First-principles data

Within GGA-PBEsol, Sr$_{2}$GaTaO$_{6}$ (I4/m) is found to have a unit cell volume of 243.3 Å³ and a number of formula units Z of 2.

CoNi12Al3 (P4/mmm) was studied in r²SCAN, where its unit cell volume (Z = 1) equals 174.1 Å³.

RuCuAl (I4mm) was studied in optB86b-vdW, where its unit cell volume (6 atoms) equals 78.49 Å³.

Within r²SCAN, Th$_{6}$PbSnC$_{2}$ (Fm$\bar{3}$m) is found to have a unit cell volume of 1053 Å³ and a number of formula units Z of 4.

Y8CoRhPd6Sb8 (F-43m) was studied in r2SCAN+rVV10, where its unit cell volume (Z = 4) equals 2224 Å³.

Mg3As2 (Pn-3m) was studied in PW91, where its unit cell volume (Z = 2) equals 246.0 Å³.

B$_{5}$N$_{3}$As$_{2}$ (Cm) was studied in r²SCAN, where its unit cell volume equals 173.6 Å³, its number of atoms in the cell equals 20 and its volume per atom equals 8.682 Å³.

Within GGA-PBEsol, Ga$_{2}$AlB$_{2}$N$_{5}$ (R3m) is found to have a unit cell volume (hexagonal axes) of 538.0 Å³ and a number of atoms in the cell of 60.